{"compound": "AlB2-type TiB₂", "space_group": "P6/mmm", "method": "DFT-r2SCAN", "maximum phonon frequency [cm⁻¹]": 916, "phonon band centre [cm⁻¹]": 556, "T_D derived from the average phonon frequency [K]": 1067, "width of the largest phonon bandgap [cm⁻¹]": 61, "zero-point vibrational energy (ZPVE) [meV per atom]": 103.4, "mass-specific isochoric heat capacity at 298 K [kJ/(kg K)]": 0.622, "measured": "Debye temperature = 820 K (calorimetric, low temperature, acoustic modes only convention, low-temperature heat capacity)"}
{"compound": "KHoO2", "space_group": "R-3m", "method": "r2SCAN+rVV10", "atomic volume [Å3/atom]": 15.6}
{"compound": "TaLiCl₆", "space_group": "P3̄1m", "method": "r2SCAN+rVV10", "effective mass of conduction electrons within the a–b plane [m_e]": 36, "conduction-band effective mass along c [m_e]": 1.2}
{"compound": "Zr3VCN3", "space_group": "P4/mmm", "system": "on the lattice of Zr3HfCN3", "method": "MS-PBEl", "net magnetization [μ_B/atom]": 0.26}
{"compound": "FeV₂O₁₀P₂", "space_group": "P2₁/c", "method": "DFT-HSE06", "computed band gap [eV]": 2.33}
{"compound": "Ca6IrPt", "space_group": "P-31c", "method": "DFT-r2SCAN", "absorption cross section per particle volume (C_abs/V) for a small sphere immersed in water, 400 to 700 nm [μm²/μm³]": 43, "absorption cross section per particle volume (C_abs/V) for a small sphere immersed in water, 700 to 1350 nm [μm²/μm³]": 7.3}
{"compound": "α-B", "space_group": "R-3m", "system": "at 600 K", "method": "DFT-r2SCAN", "κ_lat [W/m-K]": 43, "isotopically pure κ_ph [W/m-K]": 47, "phonon thermal conductivity for a grain size of 100 nm [W/m-K]": 24, "lattice heat diffusivity [mm²/s]": 9.6, "volumetric heat capacity at constant volume [MJ/(m³ K)]": 4.48, "anharmonic phonon line width in % of frequency (heat-capacity-weighted average)": 0.61}
{"compound": "V3MoO6", "space_group": "R3", "system": "double counting: fixed, kelvin: 600", "method": "r2SCAN+DMFT at 600 K with a fixed double counting, paramagnetic", "charge gap of the paramagnetic DMFT solution [eV]": 0.0, "largest instantaneous local magnetic moment along one axis from DMFT [Bohr magnetons]": 2.27}